Simulation summary

Crystal & Symmetry & Method & Remark & Result \\
\hline
TbIr2B2 & Fddd, orthorhombic & r2SCAN & - & elastic constant (C11) 230 GPa; elastic constant (C12) 168 GPa; elastic constant (C13) 218 GPa; elastic constant (C22) 351 GPa; elastic constant (C23) 143 GPa; elastic constant (C33) 264 GPa \\
MnFe3B4 & Pm, monoclinic & r2SCAN & - & elastic constant (C44) 197 GPa; elastic constant (C55) 157 GPa; elastic constant (C66) 184 GPa; elastic constant (C15) -5.5 GPa; elastic constant (C25) -0.1 GPa; elastic constant (C35) 3.3 GPa \\
CaSb2F12 & C2, monoclinic & r2SCAN+rVV10 & - & elastic constant (C46) -4.6 GPa \\
Sr2Pd2Al3 & C2/m & r2SCAN & - & elastic constant (C46) 4.6 GPa \\
C14H13N5OZn & P-1, triclinic & r2SCAN+rVV10 & - & elastic constant (C44) 4.7 GPa; elastic constant (C55) 5.2 GPa; elastic constant (C66) 7.3 GPa; elastic constant (C14) -0.1 GPa; elastic constant (C15) 0.0 GPa; elastic constant (C16) 2.5 GPa \\
Sr2MgPt & R3m, rhombohedral & r2SCAN+rVV10 & - & elastic constant (C11) 51.7 GPa; elastic constant (C12) 34.2 GPa; elastic constant (C13) 12.2 GPa; elastic constant (C33) 26.6 GPa; elastic constant (C44) 8.1 GPa; elastic constant (C14) 3.0 GPa \\
Ti3Mn2Si3 & Cmcm, orthorhombic & r2SCAN & - & elastic constant (C11) 166 GPa; elastic constant (C12) 89.8 GPa; elastic constant (C13) 88.2 GPa; elastic constant (C22) 206 GPa; elastic constant (C23) 80.4 GPa; elastic constant (C33) 260 GPa \\
BaPt2Ge2 & C2/m & r2SCAN & - & elastic constant (C44) 8.1 GPa; elastic constant (C55) 36.2 GPa; elastic constant (C66) 52.0 GPa; elastic constant (C15) 12.2 GPa; elastic constant (C25) 0.5 GPa; elastic constant (C35) -4.6 GPa \\
Ta2WMo & P4/mmm, tetragonal & r2SCAN & - & elastic constant (C11) 386 GPa; elastic constant (C12) 182 GPa; elastic constant (C13) 180 GPa; elastic constant (C33) 384 GPa; elastic constant (C44) 62.3 GPa; elastic constant (C66) 64.5 GPa \\
FeGa2SnO6 & P1, triclinic & r2SCAN+U & - & elastic constant (C44) 49.1 GPa; elastic constant (C55) 62.9 GPa; elastic constant (C66) 86.9 GPa; elastic constant (C14) 5.4 GPa; elastic constant (C15) 12.7 GPa; elastic constant (C16) 0.4 GPa \\
Ru2NbAl & Fm-3m & r2SCAN & - & elastic constant (C11) 441 GPa; elastic constant (C12) 152 GPa; elastic constant (C44) 129 GPa \\
NdMo6S8 & R-3 & r2SCAN & - & elastic constant (C15) 1.5 GPa \\
CoAlGe & P4/nmm, tetragonal & r2SCAN & - & elastic constant (C11) 232 GPa; elastic constant (C12) 54.3 GPa; elastic constant (C13) 82.1 GPa; elastic constant (C33) 318 GPa; elastic constant (C44) 72.1 GPa; elastic constant (C66) 73.9 GPa \\
ZrFe4B & P6/mmm, hexagonal & r2SCAN & - & elastic constant (C11) 287 GPa; elastic constant (C12) 112 GPa; elastic constant (C13) 110 GPa; elastic constant (C33) 310 GPa; elastic constant (C44) 82.3 GPa \\
CuAuTe2 & C2/m & r2SCAN+rVV10 & elastically unstable & elastic constant (C46) -12.7 GPa \\
CaCoF5 & C2/c, monoclinic & r2SCAN+U & - & elastic constant (C44) 34.2 GPa; elastic constant (C55) 55.8 GPa; elastic constant (C66) 16.6 GPa; elastic constant (C15) 50.1 GPa; elastic constant (C25) -20.2 GPa; elastic constant (C35) -25.2 GPa \\